r2SCAN run on monoclinic Zr2Mo2C3 (C2/m) finished: ε2 at 0.5 eV excluding the intraband (Drude) term = 56, ε2 at 0.75 eV excluding the intraband (Drude) term = 32, ε2 at 1 eV excluding the intraband (Drude) term = 24, ε2 at 1.25 eV excluding the intraband (Drude) term = 21, ε2 at 1.5 eV excluding the intraband (Drude) term = 19, ε2 at 2 eV excluding the intraband (Drude) term = 21
LDA run on cubic TiCo7 (Fm-3m), under biaxial strain of -2.25% in the (001) plane finished: mean atomic volume = 10 Å³/atom
r2SCAN+rVV10 run on CsCeSiS4 (Pnma), (110) surface, ending in S (out of 3 S) over Cs, 2 S (out of 3 S), Si, CeS, CeS, Si and 3 S finished: local moment on the cerium atoms nearest the surface = 1.00 μB
r2SCAN run on hexagonal BaCu2 (P6/mmm) finished: unsigned quadrupole coupling constant (QCC) of Cu = 25.9 MHz, highest ν_NQR(Cu) = 13.0 MHz
r2SCAN+rVV10 and r2SCAN run on tetragonal MgHgCd2Se4 (I-42m) (remark: signs depend on the cell's orientation) finished: piezoelectric stress coefficient e14 = 0.25 C m⁻², piezoelectric stress coefficient e36 = 0.24 C m⁻²
r2SCAN run on AlRu2O6 (P321), neutral O vacancy finished: vacancy-induced Δμ_tot = 1.12 μB
r2SCAN+rVV10 run on tetragonal thallium hexachloroosmate (I4/mmm) finished: conduction-band effective mass = 5.70 m₀
HSE06 run on monoclinic Al7BN8 (Cm), Hf substitutional on Al, 4b (0.34, 0.24, 0.17) finished: (0/+1) charge transition level above the VBM = 3.75 eV, (0/+1) charge transition level below the CBM = 1.30 eV, (−1/0) charge transition level above the VBM = 4.11 eV, (−1/0) charge transition level below the CBM = 0.95 eV, (−3/−1) charge transition level above the VBM = 5.03 eV, (−3/−1) charge transition level below the CBM = 0.03 eV
HSE06 run on monoclinic Sc5SnTe5 (C2/m) finished: theoretical energy band gap = 0.0 eV
r2SCAN run on tetragonal SrPd2Al2 (I4/mmm) finished: unsigned quadrupole coupling constant (QCC) of Pd = 45.2 MHz, highest ν_NQR(Pd) = 13.6 MHz, electric field gradient Vzz at Al = -0.62 ×10²¹ V/m², Al-site field-gradient asymmetry parameter = 0.00, unsigned quadrupole coupling constant (QCC) of Al = 2.20 MHz, highest ν_NQR(Al) = 0.661 MHz
r2SCAN run on La3MnWO6S3 (P63/m) finished: energy above the hull (EAH) = 0.0 meV per atom, atomization energy per atom = 6.26 eV per atom, mass per unit volume = 6.53 g cm⁻³, ΔEf with SOC = -2.766 eV per atom
SOGGA run on tetragonal MgNi2In (P4/mmm) finished: frequency of the lowest Γ-point optical mode (negative values denote imaginary frequencies) = 94.47 cm^-1